## ZrMo5 in P4/mmm
DFT-r2SCAN results
average DOS within approximately ±0.2 eV of the Fermi level: 0.545 states/eV per atom
Hill shear modulus: 96.96 GPa
VRH Young's modulus: 253.9 GPa
elastic modulus C11: 413.1 GPa
elastic modulus C12: 136.1 GPa
elastic modulus C13: 135.5 GPa

## Ba4OSe3 in Pmm2, No. 25
r2SCAN+rVV10 results
calculated direct band gap: 2.22 eV

## BaPtGa2 in R-3m, No. 166, Y-on-Ba substitution, 1 of 8 replaced
r2SCAN+SOC results
remark: doubtful: it includes the strain energy of another functional's geometry
ΔE_sub: 0.19 eV

## ordered In0.2Ga0.2Al0.6P in Imm2, No. 44, (001) biaxial strain, ε = -0.5%
DFT-r2SCAN results
lowest optical phonon frequency at Γ (imaginary shown as negative): 67.94 cm^-1
average electronic part of the relative permittivity: 8.119
orientationally averaged refractive index in the long-wavelength limit: 2.849

## LiMn2Pd3 in C2/m, No. 12
DFT-r2SCAN results
maximum atomic magnetic moment μ_max: 4.14 μ_B
saturation magnetisation μ_0M_s: 0.00 T
absolute value of the spin polarization at EF: 0.00 %
ferromagnetic stabilization energy relative to the lowest competing magnetic order: -75 meV per magnetic atom

## Rh2Pt6Sn in P4_2/mnm, No. 136
DFT-r2SCAN results
mean net atomic charge of Rh from Bader analysis: 0.07 e
mean net atomic charge of Pt from Bader analysis: -0.23 e
mean net atomic charge of Sn from Bader analysis: 1.23 e

## LaAg4Al in Cmmm, No. 65
DFT-r2SCAN results
Re(ε) at 633 nm: -9.7
Im(ε) at 633 nm: 11

## marcasite FeTe2 in Pnnm, No. 58
DFT-r2SCAN results
energy above the hull (EAH): 25 meV/atom
crystal binding energy relative to isolated atoms: 3.13 eV/atom
density: 8.13 g/cm3
formation enthalpy with spin-orbit coupling: -0.056 eV/atom
expt.: cohesive energy 3.02 eV per atom (atomization enthalpy at 298 K, from formation enthalpy), density 8.094 g/cm³ (300 K), formation enthalpy -17.2 kcal/mol (298 K)

## Mg8InAl2 in Imm2, No. 44
DFT-r2SCAN results
σ_abs/V for a small spherical nanoparticle in water at λ = 400–700 nm: 6.2 μm²/μm³
σ_abs/V for a small spherical nanoparticle in water at λ = 700–1350 nm: 2.2 μm²/μm³

## Zr2Al3Ge in Pmm2, No. 25
DFT-r2SCAN results
formation energy from the elements: -0.41 eV/atom

## Rb5CuO2Te in P4/mmm, No. 123
r2SCAN+rVV10 results
F_vib(50 K): 24 meV/atom
F_vib(100 K): 16 meV/atom
F_vib(200 K): -13 meV/atom
F_vib(298 K): -54 meV/atom
F_vib(600 K): -221 meV/atom
F_vib(1000 K): -502 meV/atom

## K2WO4 in C2/m, No. 12
DFT-r2SCAN results
shear elastic modulus: 10 GPa
Young's modulus: 27 GPa

## Ag2CuP4O12 in C2/c, No. 15
DFT-HSE06 results
max abs(m) in Cu atomic spheres: 0.80 μ_B

## AgGa7 in Fm-3m, No. 225
DFT-r2SCAN results
σ_abs/V for a small spherical nanoparticle in water at λ = 400–700 nm: 2.6 μm²/μm³
σ_abs/V for a small spherical nanoparticle in water at λ = 700–1350 nm: 0.82 μm²/μm³

## CoPd2O6 in P-31m, No. 162
r2SCAN+U+rVV10 results
area-normalized exfoliation energy: 24.4 meV/Å²
exfoliation energy: 62 meV/atom
exfoliation energy from a more stable stacking: 24.9 meV/Å²
monolayer ionization potential: 8.30 eV

## In3AsTeSe2 in Cm
r2SCAN+rVV10 results
valence-band separation Ev1 − Ev2: 0.38 eV

## Li3SbSe4 in I-42m, No. 121
DFT-PBEsol results
formation energy from the elements: -0.73 eV/atom

## orthorhombic perovskite NaTaO3 in Pnma, No. 62, electrons in the conduction band
r2SCAN + SOC results
thermopower S with 1e+18 carriers/cm³ at 300 K: -490 μV K⁻¹
thermopower S with 1e+19 carriers/cm³ at 300 K: -302 μV K⁻¹
thermopower S with 1e+20 carriers/cm³ at 300 K: -156 μV K⁻¹
thermopower S with 1e+21 carriers/cm³ at 300 K: -68 μV K⁻¹

## V2GaN in P6_3/mmc, No. 194
DFT-r2SCAN results
remark: The state that began with all its spins parallel has lost its moments, and lies 10 meV per spin above this order in r2SCAN, which is far less than parallel spins do in the model. So its spins don't follow the model, and none of these values can be relied on
average spin moment per V atom including induced moments: 0.94 μ_B

## Sr2La2O5 in Cmce
DFT-PBEsol results
density: 6.34 g/cm3
energy relative to competing phases: 56 meV/atom

## BaHf2O5 in C2/m, No. 12, K-on-Ba substitution, 2a site (0, 0, 0), most favorable growth conditions for the defect
r2SCAN with HSE06 band edges results
remark: further charges may be stable
defect formation energy ΔHD,q (q = +1, EF = EV): 0.82 eV
defect formation energy ΔHD,q (q = -1, EF = EV): 1.65 eV

## SrAu5Zn in I-4m2, No. 119
DFT-r2SCAN results
remark: elastically unstable
elastic stiffness constant C11: 99.7 GPa
elastic stiffness constant C12: 126 GPa
elastic stiffness constant C13: 73.6 GPa
elastic stiffness constant C33: 183 GPa
elastic stiffness constant C44: 18.1 GPa
elastic stiffness constant C66: 14.0 GPa

## Cs2RbKV2O7 in C2/m
DFT-r2SCAN results
energy above the hull (EAH): 8 meV/atom
crystal binding energy relative to isolated atoms: 4.94 eV/atom
density: 3.86 g/cm3

## Cd3Hg3SeTe5 in Pmm2, No. 25
PET-OMat-S+D3(BJ) (machine-learned potential) results
mean atomic volume: 33.9 Å³/atom